- rhombohedral elemental antimony, substitutional Hf atom (Hf_Sb), substitution level 1/54: N12 (remark: doubtful) DOS within ~0.4 eV of E_F 0.286 states/eV per atom
- Nb₃Si (I4̄, no. 82): TM DOS within ~0.4 eV of E_F 0.805 states/eV per atom
- PdSrGe₃ (Fmm2, no. 42): DFT (r2SCAN) DOS within ~0.4 eV of E_F 0.323 states/eV per atom, highest Γ-point phonon frequency of the simulation cell 225.0 1/cm
- BiSn₄Ga₂As (P1, no. 1): DFT (PBEsol) DOS within ~0.4 eV of E_F 0.192 states/eV per atom, energy difference ΔE with respect to the I4̄ ordered configuration 3.596 meV/atom
- Ga₃PtBa (I4mm, no. 107), neutral Ga monovacancy (V_Ga) (4-fold site), 25-atom host supercell: HSE12 DOS within ~0.4 eV of E_F 0.394 states/eV per atom
- Sn₃ZrS₅BrTe₂ (Cm, no. 8), distant pair: DFT (r2SCAN) DOS within ~0.4 eV of E_F 0.253 states/eV per atom, E_int of the pair (< 0 for attraction) -0.047 eV
- CuAuPtTi (I4̄m2, no. 119), neutral Cu-on-Ti antisite defect (Cu_Ti), 32-atom host supercell: vdW-DF DOS within ~0.4 eV of E_F 0.626 states/eV per atom
- InSb (indium(III) antimonide) (Cmcm, no. 63): AM05 DOS within ~0.4 eV of E_F 0.416 states/eV per atom